First-principles data

crystal & space group & functional & result \\
\hline
BaCdCs$_{2}$Sb$_{2}$ & Pmc2$_{1}$ & r2SCAN+rVV10 & unit cell volume 467.8 Å³; number of atoms in the cell 12 \\
Cs3GaP2 & C2/c & PET-OMat-S (machine-learned potential) & cell volume 1133 Å³; number of formula units Z 4 \\
O$_{4}$TiV & Pc & PBEsol & volume of the unit cell (12 atoms) 120.7 Å³ \\
tritellurium dichloride & P2$_{1}$/c & r2SCAN+D3(BJ) & conventional cell volume 619.5 Å³; number of formula units Z 4 \\
zirconium titanate & C2/m & HSE06 & cell volume V (24 atoms) 317.5 Å³ \\
Fe$_{2}$Mn$_{2}$Ni$_{3}$ & R3m & MEAM (force field) & unit cell volume (hexagonal axes, Z = 3) 244.1 Å³ \\
NaO$_{3}$Ru & R$\bar{3}$c & r²SCAN & conventional cell volume (hexagonal axes, 30 atoms) 322.8 Å³ \\
S$_{4}$Se$_{2}$VZr$_{2}$ & P3m1 & rev-vdW-DF2 & unit cell volume (Z = 1) 198.9 Å³ \\
lithium indium oxide & R$\bar{3}$m & HSE06 & unit cell volume (hexagonal axes, 12 atoms) 130.4 Å³ \\
Hf2GeTiO8 & Cmmm & MACE-MPA-0 (machine-learned potential) & unit cell volume 274.9 Å³; number of atoms in the cell 24 \\
intermetallic YMnGa4 & Pmma & r²SCAN & cell volume V (12 atoms) 211.7 Å³ \\
LiYCu2P2 & P-3m1 & AM05 & cell volume (6 atoms) 86.82 Å³ \\
C$_{2}$Si$_{2}$Ta$_{3}$V & Pm & optB88-vdW & volume of the unit cell 107.2 Å³; number of atoms in the cell 8 \\
Cr$_{5}$GaSi$_{2}$ & I4/mcm & r²SCAN & volume of the unit cell (Z = 4) 416.0 Å³ \\
Rb2NaAsBr2Cl4 & I4/mmm, #139 & PBEsol & unit-cell volume (Z = 2) 585.5 Å³; volume per atom 29.28 Å³ \\
CoFe$_{2}$Pd & P4/mmm & PBE & conventional cell volume 50.76 Å³; number of atoms in the cell 4 \\
cristobalite-type boron phosphate & - & PBE+D3 & conventional cell volume 126.9 Å³; number of atoms in the cell 12 \\
CaPbGe2O6 & Fm-3m & r²SCAN & unit cell volume 437.5 Å³; number of formula units Z 4 \\
Zn3PI2Br & Pm & r2SCAN+rVV10 & unit cell volume 194.9 Å³; number of atoms in the cell 7 \\
nitrogen trifluoride & P2$_{1}$3 & r2SCAN+rVV10 & unit cell volume 231.4 Å³; number of formula units Z 4 \\
Sc2TeS2 & Immm & HSE06 & volume of the conventional unit cell 251.3 Å³; number of formula units Z 2 \\
GeNiTi & R3m & r²SCAN & unit-cell volume (hexagonal axes) 520.9 Å³; number of formula units Z 12 \\
AlSb & F-43m & PBEsol+SOC & unit cell volume 234.8 Å³; number of atoms in the cell 8 \\
MgPPd$_{3}$ & P2$_{1}$/m & r²SCAN & unit cell volume 156.4 Å³; number of atoms in the cell 10 \\